CoAg (P63/mmc)
functional: GGA-PBEsol
cell volume: 55.04 Å³
number of formula units Z: 2
volume per atom: 13.76 Å³

α-BaCu₂Se₂
functional: r2SCAN meta-GGA
unit cell volume: 433.6 Å³
number of atoms in the cell: 20
volume per atom: 21.68 Å³

tetragonal MnPdPt (P4/mmm)
functional: r2SCAN meta-GGA
unit cell volume: 88.62 Å³
number of atoms in the cell: 6
volume per atom: 14.77 Å³

In2GaAlN4 (Pm)
functional: GFN1-xTB (tight binding)
unit cell volume: 117.7 Å³
number of atoms in the cell: 8

MgRh2PdB (P4/mmm)
functional: r2SCAN meta-GGA
unit cell volume: 68.85 Å³
number of atoms in the cell: 5

tetragonal LiScO₂ (I4₁/amd)
functional: r²SCANh
unit cell volume: 161.4 Å³
number of atoms in the cell: 16
volume per atom: 10.09 Å³

triclinic Rb₁₀MoAs₁₄O₂S₂I₂ (P1)
functional: r2SCAN meta-GGA
unit cell volume: 1160 Å³
number of atoms in the cell: 31
volume per atom: 37.43 Å³

monoclinic Ca₂LaScSe₄ (P2/m)
functional: r²SCAN+rVV10
unit cell volume: 199.0 Å³
number of atoms in the cell: 8

tetragonal TaW (P4/nmm)
functional: r2SCAN meta-GGA
cell volume (Z = 2): 67.59 Å³

orthorhombic Ca₂₃PbGe₄O₃₂ (Cmmm)
functional: HSE06 hybrid DFT
unit cell volume (120 atoms): 1680 Å³

Hg2AsF (P3m1)
functional: SevenNet-0 (machine-learned potential)
conventional cell volume: 95.28 Å³
number of formula units Z: 1
volume per atom: 23.82 Å³

tetragonal SrMg₂Y (P4/mmm)
functional: MACE-MPA-0 (machine-learned potential)
unit cell volume: 125.8 Å³
number of atoms in the cell: 4